First-principles data

Formula & Space group & Method & Cell volume [Å³] & Number of atoms in the cell \\
\hline
lithium oxide & Fm-3m & AM05 & 98.27 & 12 \\